DFT results

[r²SCAN+rVV10] C7H12AgNO3S(100) surface (space group C2, no. 5), top layer H, then C, half a layer of H, Ag, S and H: outward relaxation of surface H atoms relative to the slab center = 0.25 Å
[DFT (r2SCAN)] Sm3Os(100) surface (space group Pnma, no. 62), top layer 2 Sm, then Os: outward relaxation of surface Sm atoms relative to the slab center = -0.35 Å
[DFT (r2SCAN)] YMn4Al8(110) surface (space group I4/mmm, no. 139), top layer half a layer of Mn, then 2 Al: outward relaxation of surface Mn atoms relative to the slab center = 0.11 Å
[DFT (r2SCAN)] Na2SrMg(PO4)2(110) surface (space group C2/c, no. 15), top layer O (out of NaPO2), then O, NaPO, NaPO (out of NaPO2) and O: outward relaxation of surface O atoms relative to the slab center = -0.36 Å
[r²SCAN+U] BiMnO(AsO4) (space group P-1, no. 2), (001) face, top layer half a layer of O, then Mn: outward relaxation of surface O atoms relative to the slab center = 0.05 Å
[DFT (r2SCAN)] BaMg2(BO3)2(001) surface (space group P-1, no. 2), top layer half a layer of Ba, then O: outward relaxation of surface Ba atoms relative to the slab center = -0.41 Å
[DFT (r2SCAN)] LaC6N9(010) surface (space group Cmcm, no. 63), top layer N, then 2 C: outward relaxation of surface N atoms relative to the slab center = -0.08 Å
[DFT (r2SCAN)] Sr5Ge3(101) surface (space group I4/mcm, no. 140), top layer half a layer of Sr, then Sr and Ge: outward relaxation of surface Sr atoms relative to the slab center = 0.12 Å